Calculated properties

Within r2SCAN, Np3LiRb2O12 in R-3m, no. 166 is found to have an average Bader volume per Rb atom of 31.2 Å3, an average Bader volume per Li atom of 3.0 Å3, an average Bader volume per Np atom of 13.4 Å3 and an average Bader volume per O atom of 16.6 Å3.
HgAg3Na3F8 in R-3m, no. 166 was studied in r2SCAN, where its average Bader volume per Na atom equals 7.9 Å3, its average Bader volume per Ag atom equals 19.1 Å3, its average Bader volume per Hg atom equals 17.0 Å3 and its average Bader volume per F atom equals 14.9 Å3.
Rh6Nb5Ti in Immm, no. 71 was studied in r2SCAN, where its average Bader volume per Ti atom equals 8.9 Å3, its average Bader volume per Nb atom equals 13.7 Å3 and its average Bader volume per Rh atom equals 18.3 Å3.
Ga2YGe2 in P-3m1, no. 164 was studied in r2SCAN, where its average Bader volume per Y atom equals 16.8 Å3, its average Bader volume per Ga atom equals 18.4 Å3 and its average Bader volume per Ge atom equals 25.8 Å3.
Eu2LuS3 in P-3m1 was studied in r2SCAN, where its average Bader volume per Eu atom equals 19.4 Å3, its average Bader volume per Lu atom equals 14.7 Å3 and its average Bader volume per S atom equals 27.9 Å3.
AuMgY in P-62m, no. 189 was studied in r2SCAN, where its average Bader volume per Y atom equals 17.2 Å3, its average Bader volume per Mg atom equals 7.9 Å3 and its average Bader volume per Au atom equals 42.8 Å3.
Sc2CeCs2S6 in C2/m, no. 12 was studied in r²SCAN+rVV10, where its average Bader volume per Cs atom equals 36.3 Å3, its average Bader volume per Ce atom equals 18.2 Å3, its average Bader volume per Sc atom equals 10.3 Å3 and its average Bader volume per S atom equals 31.8 Å3.
AlTi4GeC2 in P-6m2, no. 187 was studied in r2SCAN, where its average Bader volume per Ti atom equals 9.7 Å3, its average Bader volume per Al atom equals 22.5 Å3, its average Bader volume per Ge atom equals 21.5 Å3 and its average Bader volume per C atom equals 13.0 Å3.
Within r2SCAN, Ga4Ir5Mo in P4/mmm, no. 123 is found to have an average Bader volume per Mo atom of 12.9 Å3, an average Bader volume per Ir atom of 17.7 Å3 and an average Bader volume per Ga atom of 9.7 Å3.
NbNiB in C2/m was studied in r2SCAN, where its average Bader volume per Nb atom equals 12.2 Å3, its average Bader volume per Ni atom equals 11.6 Å3 and its average Bader volume per B atom equals 9.1 Å3.
Within r2SCAN, Fe4PrSb12 in Im-3, no. 204 is found to have an average Bader volume per Pr atom of 21.8 Å3, an average Bader volume per Fe atom of 13.4 Å3 and an average Bader volume per Sb atom of 25.9 Å3.
CuCaO2 in Cmmm, no. 65 was studied in r2SCAN, where its average Bader volume per Ca atom equals 11.1 Å3, its average Bader volume per Cu atom equals 11.1 Å3 and its average Bader volume per O atom equals 12.3 Å3.
Within r2SCAN, NbGaGe in Cmcm is found to have an average Bader volume per Nb atom of 15.2 Å3, an average Bader volume per Ga atom of 15.9 Å3 and an average Bader volume per Ge atom of 17.8 Å3.
PuBaF5 in P4/mmm, no. 123 was studied in r²SCAN+U, where its average Bader volume per Ba atom equals 22.3 Å3, its average Bader volume per Pu atom equals 17.3 Å3 and its average Bader volume per F atom equals 13.3 Å3.
RbNaNbCl6 in P-31c was studied in r²SCAN+rVV10, where its average Bader volume per Rb atom equals 28.9 Å3, its average Bader volume per Na atom equals 9.1 Å3, its average Bader volume per Nb atom equals 12.1 Å3 and its average Bader volume per Cl atom equals 34.6 Å3.
Within r2SCAN, GaNi3Sc3 in Cmcm, no. 63 is found to have an average Bader volume per Sc atom of 11.6 Å3, an average Bader volume per Ni atom of 19.5 Å3 and an average Bader volume per Ga atom of 18.7 Å3.